Calculated properties

Q: What does r²SCAN give for Cr2MnGeN (space group Pmm2)?
A: The N_3d(EF) of Cr in states/(eV·Cr atom) is 0.55, the N_3d(EF) of Mn in states/(eV·Mn atom) is 0.35, the N_4s(EF) of Ge in states/(eV·Ge atom) is 0.089, the N_4p(EF) of Ge in states/(eV·Ge atom) is 0.33 and the N_2p(EF) of N in states/(eV·N atom) is 0.052.

Task: estimate the r²SCAN result for strontium magnesium rhodium germanide (Sr₂MgRh₄Ge₃) (space group P4̄m2, tetragonal).
Answer: N_4d(EF) of Sr in states/(eV·Sr atom) 0.33, N_4d(EF) of Rh in states/(eV·Rh atom) 0.38, N_4s(EF) of Ge in states/(eV·Ge atom) 0.049 and N_4p(EF) of Ge in states/(eV·Ge atom) 0.35

Task: estimate the r²SCAN result for chromium manganese iridium germanide (CrMnIrGe) (space group F4̄3m, cubic).
Answer: N_3d(EF) of Cr in states/(eV·Cr atom) 1.18, N_3d(EF) of Mn in states/(eV·Mn atom) 0.15, N_5d(EF) of Ir in states/(eV·Ir atom) 0.47, N_4s(EF) of Ge in states/(eV·Ge atom) 0.025 and N_4p(EF) of Ge in states/(eV·Ge atom) 0.14

Task: estimate the r²SCAN result for the Zr-Ir-Pd-Cu compound ZrIrPdCu (space group Pmmm, orthorhombic).
Answer: N_4d(EF) of Zr in states/(eV·Zr atom) 0.33, N_5d(EF) of Ir in states/(eV·Ir atom) 0.097, N_4d(EF) of Pd in states/(eV·Pd atom) 0.045 and N_3d(EF) of Cu in states/(eV·Cu atom) 0.086

Task: estimate the r²SCAN result for Ta6Nb5Sb (space group Immm).
Answer: N_5d(EF) of Ta in states/(eV·Ta atom) 1.04, N_4d(EF) of Nb in states/(eV·Nb atom) 0.98, N_5s(EF) of Sb in states/(eV·Sb atom) 0.048 and N_5p(EF) of Sb in states/(eV·Sb atom) 0.20

Task: estimate the r²SCAN result for magnesium palladium phosphide (MgPd₄P₂) (space group Cmmm, orthorhombic).
Answer: N_4d(EF) of Pd in states/(eV·Pd atom) 0.25 and N_3p(EF) of P in states/(eV·P atom) 0.37

Task: estimate the r²SCAN result for strontium calcium magnesium silicide (SrCaMg₂Si₂) (space group P3̄m1, trigonal).
Answer: N_4d(EF) of Sr in states/(eV·Sr atom) 0.16, N_3d(EF) of Ca in states/(eV·Ca atom) 0.082 and N_3p(EF) of Si in states/(eV·Si atom) 0.087

Task: estimate the r²SCAN result for La3NiGa3Ge2 (space group P-62m).
Answer: N_4p(EF) of Ge in states/(eV·Ge atom) 0.21

Task: estimate the r²SCAN result for Cu5Ga2Al (space group I4/mmm).
Answer: N_3d(EF) of Cu in states/(eV·Cu atom) 0.067, N_4s(EF) of Ga in states/(eV·Ga atom) 0.053, N_4p(EF) of Ga in states/(eV·Ga atom) 0.25 and N_3p(EF) of Al in states/(eV·Al atom) 0.35

Q: What does r2SCAN+rVV10 give for SbAs₃ (space group R3̄m, rhombohedral)?
A: The N_5s(EF) of Sb in states/(eV·Sb atom) is 0.017, the N_5p(EF) of Sb in states/(eV·Sb atom) is 0.15, the N_4s(EF) of As in states/(eV·As atom) is 0.022 and the N_4p(EF) of As in states/(eV·As atom) is 0.073.

Q: What does r²SCAN give for the Y-Co-Ga compound YCo₄Ga (space group F4̄3m, cubic)?
A: The N_4d(EF) of Y in states/(eV·Y atom) is 0.37, the N_3d(EF) of Co in states/(eV·Co atom) is 1.33, the N_4s(EF) of Ga in states/(eV·Ga atom) is 0.036 and the N_4p(EF) of Ga in states/(eV·Ga atom) is 0.60.

Task: estimate the r²SCAN result for the Sr-In compound Sr₅In₄ (space group C2/m, monoclinic).
Answer: N_4d(EF) of Sr in states/(eV·Sr atom) 0.52, N_5s(EF) of In in states/(eV·In atom) 0.016 and N_5p(EF) of In in states/(eV·In atom) 0.87

Q: What does r²SCAN give for the Fe-Ni-Al compound FeNi₂Al₄ (space group R3̄m, rhombohedral)?
A: The N_3d(EF) of Fe in states/(eV·Fe atom) is 0.63, the N_3d(EF) of Ni in states/(eV·Ni atom) is 0.21 and the N_3p(EF) of Al in states/(eV·Al atom) is 0.12.

Q: What does r²SCAN give for the Ru-Nb-Sn compound Ru₂NbSn (space group I4/mmm, tetragonal)?
A: The N_4d(EF) of Ru in states/(eV·Ru atom) is 0.47, the N_4d(EF) of Nb in states/(eV·Nb atom) is 0.50, the N_5s(EF) of Sn in states/(eV·Sn atom) is 0.023 and the N_5p(EF) of Sn in states/(eV·Sn atom) is 0.13.

Q: What does r²SCAN give for Mg2VRh5B2 (space group P4/mbm)?
A: The N_3d(EF) of V in states/(eV·V atom) is 0.95, the N_4d(EF) of Rh in states/(eV·Rh atom) is 0.25 and the N_2p(EF) of B in states/(eV·B atom) is 0.099.

Task: estimate the r²SCAN result for Ti3Ru4Ga (space group R-3m).
Answer: N_3d(EF) of Ti in states/(eV·Ti atom) 0.48, N_4d(EF) of Ru in states/(eV·Ru atom) 0.41, N_4s(EF) of Ga in states/(eV·Ga atom) 0.083 and N_4p(EF) of Ga in states/(eV·Ga atom) 0.37